compound & space group & functional & result \\
\hline
tetragonal B$_2$SeS$_2$ & I4$_1$md & r²SCAN & B 2p orbital occupancy per atom 2.3; Se 4p orbital occupancy per atom 4.3; occupied Se 4p band center relative to the valence band maximum -2.49 eV; S 3p orbital occupancy per atom 4.1; occupied S 3p band center relative to the valence band maximum -4.63 eV \\
monoclinic VTaSe$_4$ & C2/m & r2SCAN+rVV10 & Ta 5d orbital occupancy per atom 3.7; V 3d orbital occupancy per atom 3.8; vanadium 3d band centre (filled states only, Fermi level at zero) -1.96 eV; Se 4p orbital occupancy per atom 4.4; selenium 4p band centre (filled states only, Fermi level at zero) -3.20 eV \\
tetragonal CdCa$_3$S$_4$ & P4/mmm & r²SCAN & Cd 4d orbital occupancy per atom 10; occupied Cd 4d band center relative to the valence band maximum -7.62 eV; S 3p orbital occupancy per atom 5.4; occupied S 3p band center relative to the valence band maximum -1.67 eV \\
trigonal UGaRbBr$_6$ & P$\bar{3}$1c & r2SCAN+U & U 5f orbital occupancy per atom 2.8; occupied U 5f band center relative to the valence band maximum -0.98 eV; Br 4p orbital occupancy per atom 5.3; occupied Br 4p band center relative to the valence band maximum -2.13 eV \\
triclinic C$_{22}$H$_{32}$N$_{12}$O$_{10}$Zn & P$\bar{1}$ & r2SCAN+rVV10 & Zn 3d orbital occupancy per atom 10; occupied Zn 3d band center relative to the valence band maximum -3.74 eV; C 2p orbital occupancy per atom 2.6; occupied C 2p band center relative to the valence band maximum -5.35 eV; O 2p orbital occupancy per atom 4.9; occupied O 2p band center relative to the valence band maximum -3.80 eV \\
rhombohedral CaRb$_4$Cl$_6$ & R$\bar{3}$c & r2SCAN+rVV10 & Rb 4p orbital occupancy per atom 6.0; occupied Rb 4p band center relative to the valence band maximum -8.30 eV; Cl 3p orbital occupancy per atom 5.8; occupied Cl 3p band center relative to the valence band maximum -0.67 eV \\
monoclinic SnCl$_4$·8H$_2$O & C2/c & r2SCAN+rVV10 & H 1s orbital occupancy per atom 0.4; occupied H 1s band center relative to the valence band maximum -6.47 eV; Cl 3p orbital occupancy per atom 5.5; occupied Cl 3p band center relative to the valence band maximum -0.93 eV \\
monoclinic Pt$_3$Mg$_2$O$_8$ & C2/m & r²SCAN & Pt 5d orbital occupancy per atom 7.6; occupied Pt 5d band center relative to the valence band maximum -4.04 eV; O 2p orbital occupancy per atom 5.0; occupied O 2p band center relative to the valence band maximum -4.17 eV \\
tetragonal BiSr$_2$BaN & P4/mmm & r2SCAN+rVV10 & N 2p orbital occupancy per atom 4.9; nitrogen 2p band centre (filled states only, Fermi level at zero) -1.47 eV \\
Zr2Co3 & Immm & r²SCAN & Zr 4d orbital occupancy per atom 3.1; zirconium 4d band centre (filled states only, Fermi level at zero) -2.29 eV; Co 3d orbital occupancy per atom 7.8; cobalt 3d band centre (filled states only, Fermi level at zero) -2.53 eV \\
trigonal Cr$_2$Se$_3$S & P3m1 & r2SCAN+rVV10 & Cr 3d orbital occupancy per atom 5.0; occupied Cr 3d band center relative to the valence band maximum -2.14 eV; Se 4p orbital occupancy per atom 4.3; occupied Se 4p band center relative to the valence band maximum -2.90 eV; S 3p orbital occupancy per atom 4.4; occupied S 3p band center relative to the valence band maximum -3.14 eV \\
Cs3Sb2(NO3)3F6 & C2/c & r²SCAN & N 2p orbital occupancy per atom 1.8; occupied N 2p band center relative to the valence band maximum -7.72 eV; O 2p orbital occupancy per atom 4.5; occupied O 2p band center relative to the valence band maximum -3.09 eV; F 2p orbital occupancy per atom 5.6; occupied F 2p band center relative to the valence band maximum -3.47 eV \\
tetragonal Cu$_3$Mn & I4/mmm & r²SCAN & Mn 3d orbital occupancy per atom 5.6; manganese 3d band centre (filled states only, Fermi level at zero) -3.33 eV; Cu 3d orbital occupancy per atom 9.8; copper 3d band centre (filled states only, Fermi level at zero) -3.29 eV \\
triclinic CoCr$_2$Ti$_3$P$_6$O$_{24}$ & P1 & r2SCAN+U & P 3p orbital occupancy per atom 1.0; occupied P 3p band center relative to the valence band maximum -7.67 eV; O 2p orbital occupancy per atom 5.0; occupied O 2p band center relative to the valence band maximum -5.46 eV \\
tetragonal InAu$_5$Ca & I$\bar{4}$m2 & r²SCAN & Au 5d orbital occupancy per atom 9.7; gold 5d band centre (filled states only, Fermi level at zero) -4.61 eV; In 5s orbital occupancy per atom 1.4; indium 5s band centre (filled states only, Fermi level at zero) -6.39 eV; In 5p orbital occupancy per atom 2.6; indium 5p band centre (filled states only, Fermi level at zero) -4.06 eV \\
orthorhombic SnMgF$_4$ & Cmc2$_1$ & r²SCAN & Sn 5s orbital occupancy per atom 1.8; occupied Sn 5s band center relative to the valence band maximum -2.65 eV; Sn 5p orbital occupancy per atom 0.8; occupied Sn 5p band center relative to the valence band maximum -3.22 eV; F 2p orbital occupancy per atom 5.7; occupied F 2p band center relative to the valence band maximum -3.54 eV \\